Calculated properties

According to r2SCAN+U, CoFe(PO4)F (Cc, No. 9) has a net magnetic moment of 0.00 μB per formula unit. At the DFT-r2SCAN level, Cs4Au3Cl (I4/mmm, No. 139) shows a magnetic moment per formula unit of 0.00 μB. According to HSE06+D3, HoAu3(NO2)4(NO3)16 (P-1, No. 2) (remark: 4f moments left out) has a net moment per formula unit of 0.00 μB. At the r2SCAN+U level, Sr2Ca4Mn5TiO18 (P-3, No. 147) shows a magnetic moment of 0.00 μB per formula unit. According to DFT-HSE06, Ba2LaRuO6 (R-3, No. 148) (remark: other calculations of this phase find no net moment) has a magnetic moment of 3.0 μB per formula unit. According to LAK, FeCoB (Cm) (remark: another spin order may be lower) has a total spin moment of 3.83 μB/formula unit. According to DFT-r2SCAN, HfSiO4 (I4_1/amd, No. 141) has a magnetic moment per formula unit of 0.00 μB. At the r2SCAN+U level, Cr2OCl2 (Fddd, No. 70) shows a magnetic moment of 0.00 μB per formula unit.